Ag1 Cu3 (C2/m, no. 12) / DFT (r2SCAN) / energy above hull: 88 meV/atom / cohesive energy: 3.55 eV/atom / states at Fermi level: 0.29 per eV per atom / unenhanced Sommerfeld coefficient: 2.76 mJ/(mol K²) / density: 9.57 g/cm³
Ni1 Ru4 (I4/mmm, no. 139) / PBEsol+DMFT / electronic heat capacity coefficient γ: 21.960 mJ/(mol K²)